Computed values

formula & space group & functional & result \\
\hline
C$_{16}$H$_{12}$Br$_2$CuN$_2$O$_2$ & P-1 & r2SCAN+rVV10 & electron DOS effective mass 19 m₀; effective density of states at the conduction band edge at 300 K 2.1e+21 per cm³; E(next same-spin CB) − E(lowest CB) 0.25 eV; hole DOS effective mass 18 m₀; hole effective density of states (Nv) at 300 K 1.9e+21 per cm³; energy offset ΔE to the next same-spin valence band 0.06 eV \\
ZnNiF$_6$ & R-3 & r2SCAN+U & electron DOS effective mass 12 m₀; effective density of states at the conduction band edge at 300 K 9.9e+20 per cm³; ΔE to next CB 0.24 eV; m$_h$* 9.4 m₀; hole DOS effective mass 18 m₀; hole effective density of states (Nv) at 300 K 1.9e+21 per cm³ \\
Al2UO6 & C2/m & r2SCAN & electron DOS effective mass 19 m₀; effective density of states at the conduction band edge at 300 K 2.1e+21 per cm³; ΔE to next CB 0.01 eV; m$_h$* 2.0 m₀; hole DOS effective mass 4.1 m₀; hole effective density of states (Nv) at 300 K 2.1e+20 per cm³ \\
Ag$_{2}$CeRb$_{2}$Te$_{4}$ & C2/m, No. 12 & r2SCAN+rVV10 & electron DOS effective mass 24 m₀; effective density of states at the conduction band edge at 300 K 3e+21 per cm³; ΔE to next CB 0.01 eV; m$_h$* 1.0 m₀; hole DOS effective mass 2.6 m₀; hole effective density of states (Nv) at 300 K 1e+20 per cm³ \\
K4SrNp3O12 & Im-3m & r2SCAN & electron DOS effective mass 5.7 m₀; effective density of states at the conduction band edge at 300 K 3.4e+20 per cm³; E(next same-spin CB) − E(lowest CB) 0.00 eV; hole DOS effective mass 49 m₀; hole effective density of states (Nv) at 300 K 8.5e+21 per cm³; energy offset ΔE to the next same-spin valence band 0.00 eV \\
Cs$_2$TlInCl$_6$ & Fm-3m & r2SCAN+rVV10 & electron DOS effective mass 0.97 m₀; effective density of states at the conduction band edge at 300 K 2.4e+19 per cm³; ΔE to next CB 2.69 eV; m$_h$* 0.72 m₀; hole DOS effective mass 2.4 m₀; hole effective density of states (Nv) at 300 K 9.2e+19 per cm³ \\
LaAl4Cm3O12 & R32 & r2SCAN & electron DOS effective mass 21 m₀; effective density of states at the conduction band edge at 300 K 2.3e+21 per cm³; E(next same-spin CB) − E(lowest CB) 0.00 eV; energy separation to the opposite-spin conduction band minimum 0.14 eV; m$_h$* 2.0 m₀; hole DOS effective mass 3.9 m₀ \\
Mg3In2Se6 & R3 & r2SCAN+rVV10 & electron DOS effective mass 0.20 m₀; effective density of states at the conduction band edge at 300 K 2.3e+18 per cm³; ΔE to next CB 1.79 eV; m$_h$* 1.2 m₀; hole DOS effective mass 2.1 m₀; hole effective density of states (Nv) at 300 K 7.4e+19 per cm³ \\